Simulation summary

[DFT-r2SCAN] URuAsO (P4/nmm): magnetic moment = 0.00 μB/formula unit
[DFT-r2SCAN] NaCaYCdF8 (I-4m2): total magnetic moment = 0.00 μB/formula unit
[r2SCAN+U] delafossite CuGaO2 (R-3m): net magnetic moment = 0.00 μB/formula unit
[DFT-r2SCAN] BiScO4 (Cmmm): net magnetic moment = 0.00 μB per formula unit